Simulation summary

With TM, we obtain for Sr2SiO4 (space group I4/mmm) a unit cell volume (14 atoms) of 169.0 Å³.